DFT results

r2SCAN gives Na3Ca2AmO6 (space group C2/m) an E_above_hull of 0.0 meV per atom, a cohesion energy of 4.78 eV atom⁻¹, a volumetric mass density of 4.97 g cm⁻³ and a ΔE_f with SOC of -2.603 eV atom⁻¹.
r2SCAN predicts that tetragonal CuNaPS4 (space group I4/mcm) has an E_above_hull of 9 meV per atom, a cohesion energy of 3.47 eV atom⁻¹ and a volumetric mass density of 2.50 g cm⁻³.
r2SCAN+U gives monoclinic Cu3Ga2O18Se6 (space group P21/c) an E_above_hull of 0.0 meV per atom and a volumetric mass density of 4.76 g cm⁻³.
r2SCAN+rVV10 predicts that tetragonal Cl3CsTl (space group I4/m) has an E_above_hull of 13 meV per atom, a cohesion energy of 3.03 eV atom⁻¹, a volumetric mass density of 4.40 g cm⁻³ and a ΔE_f with SOC of -1.595 eV atom⁻¹.
r2SCAN+U gives PdCrF6 (space group R-3) an E_above_hull of 42 meV per atom and a volumetric mass density of 4.73 g cm⁻³.
r2SCAN+U gives K2NaPuF6 (space group P21/c) an E_above_hull of 50 meV per atom and a volumetric mass density of 4.42 g cm⁻³.
r2SCAN+U predicts that cubic CrF6Rb2Tl (space group Fm-3m) has an E_above_hull of 18 meV per atom, a volumetric mass density of 4.88 g cm⁻³ and a ΔE_f with SOC of -2.846 eV atom⁻¹.
r2SCAN+rVV10 predicts that K4HI2Cl (space group P2/m) has an E_above_hull of 43 meV per atom, a cohesion energy of 2.73 eV atom⁻¹, a volumetric mass density of 2.66 g cm⁻³ and a ΔE_f with SOC of -1.446 eV atom⁻¹.
r2SCAN+U predicts that trigonal Cr2MnO8Sr (space group P-3m1) has an E_above_hull of 65 meV per atom and a volumetric mass density of 3.48 g cm⁻³.
r2SCAN+rVV10 predicts that triclinic S11Ta2Tl4 (space group P-1) has an E_above_hull of 0.0 meV per atom, a cohesion energy of 4.19 eV atom⁻¹, a volumetric mass density of 5.88 g cm⁻³ and a ΔE_f with SOC of -0.629 eV atom⁻¹.
r2SCAN+rVV10 gives tetragonal Cl3Yb (space group P42/mnm) an E_above_hull of 13 meV per atom, a cohesion energy of 3.93 eV atom⁻¹, a volumetric mass density of 4.23 g cm⁻³ and a ΔE_f with SOC of -2.414 eV atom⁻¹. As measured, Cl3Yb (monoclinic, C2/m) has a density of 4.06 g/cm³ (298 K, X-ray density). As measured, Cl3Yb (γ) has a formation enthalpy of -228.7 kcal/mol (298 K).
r2SCAN+U gives monoclinic F2FeO2Sb (space group C2/c) an E_above_hull of 0.0 meV per atom, a volumetric mass density of 5.17 g cm⁻³ and a ΔE_f with SOC of -2.069 eV atom⁻¹.
r2SCAN+rVV10 predicts that K2TiP2 (space group Ibam) has an E_above_hull of 3 meV per atom, a cohesion energy of 3.59 eV atom⁻¹ and a volumetric mass density of 2.17 g cm⁻³.
r2SCAN+rVV10 gives monoclinic I2Se2Ta (space group C2/m) an E_above_hull of 33 meV per atom, a cohesion energy of 3.92 eV atom⁻¹, a volumetric mass density of 6.54 g cm⁻³ and a ΔE_f with SOC of -0.574 eV atom⁻¹.
r2SCAN gives AgSnSeF (space group P4/nmm) an E_above_hull of 88 meV per atom, a cohesion energy of 3.37 eV atom⁻¹, a volumetric mass density of 6.90 g cm⁻³ and a ΔE_f with SOC of -0.975 eV atom⁻¹.
r2SCAN+rVV10 predicts that triclinic C8H12N8O5 (space group P-1) has an E_above_hull of 53 meV per atom, a cohesion energy of 4.82 eV atom⁻¹ and a volumetric mass density of 1.77 g cm⁻³.
r2SCAN+rVV10 gives CsPuGeSe3 (space group P21/m) an E_above_hull of 48 meV per atom, a cohesion energy of 4.07 eV atom⁻¹, a volumetric mass density of 5.67 g cm⁻³ and a ΔE_f with SOC of -1.275 eV atom⁻¹.
r2SCAN+rVV10 gives orthorhombic CdKSb (space group Pnma) an E_above_hull of 0.0 meV per atom, a cohesion energy of 2.20 eV atom⁻¹, a volumetric mass density of 5.09 g cm⁻³ and a ΔE_f with SOC of -0.520 eV atom⁻¹.
r2SCAN+rVV10 gives monoclinic Au2BaGeS2Se2 (space group C2) an E_above_hull of 30 meV per atom, a cohesion energy of 4.00 eV atom⁻¹, a volumetric mass density of 6.56 g cm⁻³ and a ΔE_f with SOC of -0.800 eV atom⁻¹.
r2SCAN+rVV10 gives triclinic C10H9CuN3O6PV (space group P-1) an E_above_hull of 196 meV per atom, a cohesion energy of 5.22 eV atom⁻¹ and a volumetric mass density of 2.22 g cm⁻³.
r2SCAN+rVV10 predicts that tetragonal FrLiMnS2 (space group I-4m2) has an E_above_hull of 0.0 meV per atom, a volumetric mass density of 4.80 g cm⁻³ and a ΔE_f with SOC of -1.404 eV atom⁻¹.
r2SCAN+rVV10 predicts that monoclinic Hf2MnRb2Se6 (space group C2/m) has an E_above_hull of 0.0 meV per atom, a cohesion energy of 4.62 eV atom⁻¹, a volumetric mass density of 5.60 g cm⁻³ and a ΔE_f with SOC of -1.462 eV atom⁻¹.
r2SCAN+rVV10 gives monoclinic Li3Pu2ScTe6 (space group C2/m) an E_above_hull of 17 meV per atom, a cohesion energy of 3.96 eV atom⁻¹, a volumetric mass density of 6.44 g cm⁻³ and a ΔE_f with SOC of -1.311 eV atom⁻¹.
r2SCAN+rVV10 gives triclinic C14H12O5S (space group P-1) an E_above_hull of 269 meV per atom, a cohesion energy of 5.04 eV atom⁻¹ and a volumetric mass density of 1.54 g cm⁻³.
r2SCAN gives monoclinic B12H12Na2 an E_above_hull of 0.0 meV per atom, a cohesion energy of 4.38 eV atom⁻¹ and a volumetric mass density of 1.22 g cm⁻³.
r2SCAN gives hexagonal Ca3H7Re (space group P63/mmc) an E_above_hull of 0.0 meV per atom, a cohesion energy of 3.30 eV atom⁻¹, a volumetric mass density of 3.67 g cm⁻³ and a ΔE_f with SOC of -0.554 eV atom⁻¹.
r2SCAN gives triclinic As2LiNbO7 (space group P1) an E_above_hull of 50 meV per atom, a cohesion energy of 5.01 eV atom⁻¹ and a volumetric mass density of 4.13 g cm⁻³.
r2SCAN+U gives monoclinic AlBaF7Mn (space group C2/c) an E_above_hull of 0.0 meV per atom and a volumetric mass density of 4.53 g cm⁻³.
r2SCAN+rVV10 predicts that orthorhombic CrO3 (space group Pmc21) has an E_above_hull of 90 meV per atom, a cohesion energy of 4.68 eV atom⁻¹ and a volumetric mass density of 3.09 g cm⁻³. Experiment gives CrO3 (Ama2) a cohesive energy of 1733.6 kJ/mol, or 4.4919 eV per atom (298 K) and a density of 2.8 g/cm³.
r2SCAN+rVV10 gives monoclinic ClRhTe (space group C2/m) an E_above_hull of 0.0 meV per atom, a cohesion energy of 3.92 eV atom⁻¹, a volumetric mass density of 6.33 g cm⁻³ and a ΔE_f with SOC of -0.698 eV atom⁻¹.
r2SCAN+rVV10 gives C2H6O2 (space group P212121) an E_above_hull of 157 meV per atom, a cohesion energy of 4.06 eV atom⁻¹ and a volumetric mass density of 1.40 g cm⁻³.
r2SCAN gives AgMgPO4 (space group I-4) an E_above_hull of 38 meV per atom, a cohesion energy of 4.97 eV atom⁻¹ and a volumetric mass density of 3.75 g cm⁻³.